Computed values

rhombohedral Al₄C₃
functional: r2SCAN+rVV10
magnetic moment: 0.00 μB/formula unit